Calculated properties

crystal; space group; system; method; vacuum work function [eV]
CeGaMg (10-10); #189; outermost layer Ce, subsurface Ga; r²SCAN; 2.8
ErNiSi2Zn (061); #65; spin-restricted; r²SCAN; 4.0